Computed values

## Sc$_{3}$Ni$_{8}$Pt (No. 160)
DFT-r2SCAN results
density of states at the Fermi level: 0.69 per eV per atom

## BaAgTeF (P4/nmm), Dy on Ag's site
r2SCAN+rVV10 with HSE06 band edges results
number of unpaired electrons outside 4f shells in charge state +2: 0.00
number of unpaired electrons outside 4f shells in charge state +1: 1
number of unpaired electrons outside 4f shells in charge state 0: 0.00
number of unpaired electrons outside 4f shells in charge state -1: 1

## Cu2NiWO5 (C2)
r2SCAN+U results
site magnetic moment (max.): 1.67 μB
saturation magnetization: 0.00 T
magnetic energy difference ΔE = E$_{other}$ − E$_{FM}$ (lowest-energy other order): -2 meV per magnetic atom

## BiIrO$_{4}$ (No. 14)
DFT-r2SCAN results
bismuth 6s density of states at the Fermi energy per eV per bismuth atom: 0.090
bismuth 6p density of states at the Fermi energy per eV per bismuth atom: 0.064
iridium 5d density of states at the Fermi energy per eV per iridium atom: 1.21
oxygen 2p density of states at the Fermi energy per eV per oxygen atom: 0.30

## Gd$_{2}$InSbO$_{7}$ (No. 74)
DFT-r2SCAN results
a-axis hole effective mass: 0.69 m_0
hole effective mass along the b axis: 1.6 m_0
c-axis hole effective mass: 4.4 m_0

## K$_{2}$RaSnPo$_{4}$ (No. 121)
r2SCAN+rVV10 shifted to the HSE06 gap results
computed energy difference ΔE (absorption onset minus band gap): 0.62 eV
energy at which direct absorption first reaches 10 per micrometre: 2.04 eV
α$_{direct}$ at λ = 589 nm: 20 per μm
maximum theoretical PV efficiency for a 0.5-micrometer-thick absorber (direct absorption only): 17.2 %

## Cu$_{3}$Ga (No. 44)
DFT-r2SCAN results
maximum ρλ over the transport axes: 9.94 ×10⁻¹⁶ Ω m²

## Ta$_{2}$WN$_{3}$ (No. 8)
PET-OMAD-S (machine-learned potential) results
minimum optical phonon frequency ω$_{min}$ at the Γ point (imaginary modes negative): 159.6 cm^-1

## SrAg$_{2}$F$_{8}$ (No. 97)
r2SCAN shifted to the HSE06 gap results
refractive index in the long-wavelength limit: 1.66
electronic part of the relative permittivity (ε$_{el}$): 2.75
index of refraction at 589 nm: 1.70
Δn(λ → ∞): 0.142
birefringence value (Δn) at λ = 589 nm: 0.159
Abbe number V$_{d}$: 22

## Ba2Sr2Fe4O11 (Cmmm)
r2SCAN+U results
√⟨u_a²⟩ of Fe at 298 K: 0.069 angstrom
r.m.s. amplitude of vibration of iron parallel to the b axis at 298 K: 0.059 angstrom
u$_{rms}$,∥c(Fe, 298 K): 0.061 angstrom
√⟨u_a²⟩ of O at 298 K: 0.083 angstrom
r.m.s. amplitude of vibration of oxygen parallel to the b axis at 298 K: 0.087 angstrom
u$_{rms}$,∥c(O, 298 K): 0.084 angstrom

## Y$_{2}$AlGe (No. 38)
DFT-r2SCAN results
maximum ρλ over the transport axes: 147 ×10⁻¹⁶ Ω m²

## TlAgCd2Cl8 (P2/m)
r2SCAN+rVV10 results
electron DOS effective mass: 0.63 m_0
effective conduction band density of states (300 K): 1.3e+19 per cm³
energy separation between the two lowest conduction bands: 2.84 eV
hole effective mass m$_{h}$*: 1.7 m_0
valence-band density-of-states effective mass: 5.9 m_0
valence band effective density of states N$_{v}$ at 300 K: 3.6e+20 per cm³

## ErSBr (Pmmn)
rVV10 results
remark: doubtful: the gap is so narrow that the bands may be inverted
direction-averaged hole mass m$_{h}$ (harmonic mean): 0.461 m_0

## MnGeBr$_{4}$ (No. 12)
DFT-HSE06 results
max. abs. magnetic moment per Mn atom (within atomic spheres): 4.57 μB

## Nb$_{6}$VW$_{2}$ (No. 12)
DFT-r2SCAN results
unscreened plasma frequency: 6.19 eV
Fermi-surface rms average of v$_{F}$: 4.68 ×10⁵ m/s
product of resistivity and mean free path: 6.48 ×10⁻¹⁶ Ω m²
minimum unscreened plasma frequency: 5.40 eV
largest principal plasma frequency: 7.39 eV
product of bulk resistivity and mean free path (ρ$_{0λ}$) along the optimal axis: 4.55 ×10⁻¹⁶ Ω m²

## SrCaCuF$_{6}$ (No. 163)
DFT-HSE06 results
electronic part of the relative permittivity (ε$_{el}$): 2.06
index of refraction (n): 1.44
n$_{max}$ − n$_{min}$: 0.025
optical reflectivity at photon energies below E$_{g}$: 0.032
α$_{e}$: 8.67 Å³ per formula unit

## C22H18N4O6 (P-1)
r2SCAN+rVV10 results
d$_{NN}$(H–O): 1.03 angstrom
d$_{NN}$(H–N): 1.06 angstrom
d$_{NN}$(C–H): 1.08 angstrom
d$_{NN}$(C–O): 1.25 angstrom
d$_{NN}$(C–N): 1.29 angstrom
nearest-neighbour C–C distance: 1.37 angstrom

## amorphous InGaZnO4, Ta on Ga's site, mean over sites
DFT-HSE06 results
remark: this method missed its lab check; a learned potential made the glass; only 2 of 6 sites gave a value
unrelaxed charge transition level from E$_{VBM}$, 0 → +1 in the 0 geometry: 1.49 eV
vertical defect level below E$_{c}$, charge state 0 to +1: 1.25 eV

## CaHgO$_{2}$ (11$\bar{2}$0) (No. 166)
G0W0 from r2SCAN, with the vacuum from r2SCAN results
surface IP (G0W0): 6.43 eV
surface electron affinity from one-shot GW: 1.99 eV

## AlAs(110)/Ca interface
DFT-r2SCAN results
interfacial energy σ: -2.01 J m-2

## Co$_{3}$Ir (No. 139)
DFT-r2SCAN results
interband part of Im ε(ω) at a photon energy of 3 eV: 20
interband part of Im ε(ω) at a photon energy of 5 eV: 6.2

## ScTiGa$_{2}$ (No. 123)
DFT-r2SCAN results
scandium 3d density of states at the Fermi energy per eV per scandium atom: 0.45
titanium 3d density of states at the Fermi energy per eV per titanium atom: 0.55
gallium 4s density of states at the Fermi energy per eV per gallium atom: 0.025
gallium 4p density of states at the Fermi energy per eV per gallium atom: 0.16

## Ni2GeS3 (Cc)
DFT-r2SCAN results
density of states at the Fermi level: 0.62 per eV per atom

## Gd$_{6}$WO$_{12}$ (No. 148)
DFT-r2SCAN results
Weiss constant θ: -25 K